Computed values

CuAu-ordered InGaSb2 (P-4m2) was studied in PET-OMat-S+D3(BJ) (machine-learned potential), where its cell volume V equals 127.4 Å³ and its number of formula units Z equals 1.
Within DFT (r2SCAN), Y8As3S4 (C2/m) is found to have a cell volume V (Z = 2) of 714.6 Å³.
Within rev-vdW-DF2, TaSiGe (P3112) is found to have a cell volume V of 139.4 Å³ and a number of formula units Z of 3.
Zr2NbN3 (Cmmm) was studied in DFT (PBE), where its cell volume V (Z = 4) equals 280.4 Å³.
Within DFT-LDA, Ge2Sb2S5 (Cm) is found to have a cell volume V of 394.7 Å³ and a number of atoms in the cell of 18.
Within DFT (PBEsol), ordered Sn0.125Ge0.25Si0.625 (Pmm2) is found to have a cell volume V of 178.0 Å³ and a number of atoms in the cell of 8.
orthorhombic Ni4B3 was studied in DFT-LDA, where its cell volume V (Z = 4) equals 222.0 Å³.
In2AlP3 (Cm) was studied in DFT (r2SCAN), where its cell volume V equals 249.1 Å³ and its number of formula units Z equals 2.
Ti2GeWN6 (Ibca) was studied in DFT (r2SCAN), where its cell volume V (Z = 8) equals 842.4 Å³.
Within r2SCAN+rVV10, RePd2 (P-3m1) is found to have a cell volume V (Z = 1) of 43.56 Å³.
HfTiAs2 (P-3m1) was studied in DFT (r2SCAN), where its cell volume V equals 148.5 Å³ and its number of formula units Z equals 2.
Within DFT (PBE), TiNbCN (P4/mmm) is found to have a cell volume V of 41.79 Å³, a number of atoms in the cell of 4 and a volume per atom of 10.45 Å³.